hexagonal EuFrO₂ in P6₃/mmc, No. 194 / r²SCAN / fully spin-polarised energy range at the top of the valence band 1.22 eV / conduction band edge splitting ΔEc between spin channels 2.20 eV
Mg2VO4 in I41/amd / r2SCAN+U / fully spin-polarised energy range at the top of the valence band 2.66 eV / conduction band edge splitting ΔEc between spin channels 0.88 eV
monoclinic TlPuAs₂O₈ in C2/m, No. 12 / r2SCAN+U / fully spin-polarised energy range at the top of the valence band 0.05 eV / conduction band edge splitting ΔEc between spin channels 0.53 eV
SrCuNiF6 in C2 / r2SCAN+U / fully spin-polarised energy range at the top of the valence band 0.42 eV / conduction band edge splitting ΔEc between spin channels 2.48 eV
monoclinic CoNiLa₂O₆ in P2₁/c, No. 14 / r2SCAN+U / fully spin-polarised energy range at the top of the valence band 0.57 eV / conduction band edge splitting ΔEc between spin channels 0.99 eV
monoclinic VK₃Cl₆ in P2₁/c, No. 14 / r2SCAN+U+rVV10 / fully spin-polarised energy range at the top of the valence band 0.96 eV / conduction band edge splitting ΔEc between spin channels 1.20 eV
tetragonal CeRbSe₄ in P4/nbm, No. 125 / r2SCAN+rVV10 / fully spin-polarised energy range at the top of the valence band 0.51 eV / conduction band edge splitting ΔEc between spin channels 0.12 eV
tetragonal TiCrMnO₆ in P4₂nm, No. 102 / r2SCAN+U / fully spin-polarised energy range at the top of the valence band 0.29 eV / conduction band edge splitting ΔEc between spin channels 1.56 eV